Simulation summary

LaYO$_3$ (No. 156) by MACE-MPA-0 (machine-learned potential) -> unit cell volume (5 atoms) 76.42 Å³, volume per atom 15.28 Å³
Ir$_2$Pt$_2$Cu$_3$ (No. 2) by r2SCAN -> volume of the unit cell 95.02 Å³, number of formula units Z 1, volume per atom 13.57 Å³
InVO$_4$ (No. 216) by MS-PBEl -> unit cell volume 648.8 Å³, number of atoms in the cell 24, volume per atom 27.03 Å³
Ta3Ni4WTe4 (P2/m) by r2SCAN+rVV10 -> volume of the conventional unit cell (Z = 2) 463.2 Å³
LiAg3 (Pm-3m) by PET-MAD-S 1.6 (machine-learned potential) -> cell volume 66.45 Å³, number of atoms in the cell 4
GeSi$_2$N$_4$ (No. 11) by PBE -> cell volume (Z = 2) 157.9 Å³
Ca3La2Pb3 (P63/mcm) by r2SCAN -> cell volume V 561.1 Å³, number of atoms in the cell 16
CoSnSi2 (P4/mbm) by r2SCAN -> unit-cell volume (32 atoms) 496.6 Å³
ordered Ca$_3$Sn$_{0.5}$Si$_{0.5}$O (No. 123) by SevenNet-l3i5 (machine-learned potential) -> cell volume V (10 atoms) 218.9 Å³
CsAgCdP4 (I-4m2) by HSEsol -> conventional cell volume (Z = 2) 327.0 Å³, volume per atom 23.36 Å³
2H-CuAlO2 (P63/mmc) by PBE -> volume of the conventional unit cell 82.00 Å³, number of formula units Z 2
LiZrIrSn (No. 216) by r2SCANh -> unit cell volume 267.4 Å³, number of atoms in the cell 16
MnCo$_2$Ga$_4$ (No. 166) by r2SCAN -> unit cell volume (hexagonal axes) 279.5 Å³, number of formula units Z 3
Mg3CaO4 (Pmmm) by LDA -> unit-cell volume (Z = 1) 81.10 Å³
BeAs$_2$O$_6$ (No. 121) by r2SCAN -> unit cell volume 614.5 Å³, number of formula units Z 4, volume per atom 17.07 Å³
CuO (No. 131) by WC -> cell volume 42.94 Å³, number of formula units Z 2
Ni6InSn (P-6m2) by PBEsol -> cell volume (Z = 1) 99.54 Å³
Cs$_2$TeCl$_3$I$_3$ (No. 160) by PBEsol -> cell volume (hexagonal axes) 1054 Å³, number of formula units Z 3
Ca$_8$IrPt$_2$ (No. 8) by r2SCAN -> conventional cell volume (22 atoms) 651.0 Å³, volume per atom 29.59 Å³
TaGe$_2$ (No. 62) by SCAN -> unit cell volume 198.9 Å³, number of atoms in the cell 12
SrAg$_2$Te$_2$ (No. 139) by PBEsol (remark: doubtful: it relaxed to a cell whose proportions differ from the given one's by over 8%) -> unit cell volume (10 atoms) 265.0 Å³
HfNbC (Cm) by PET-OMat-S (machine-learned potential) -> unit cell volume (Z = 6) 275.7 Å³
BaAuInO4 (P21/c) by r2SCAN -> cell volume 449.1 Å³, number of formula units Z 4, volume per atom 16.04 Å³
Na$_3$Th$_2$PaTe$_6$ (No. 12) by r2SCAN+rVV10 -> unit cell volume (Z = 2) 764.6 Å³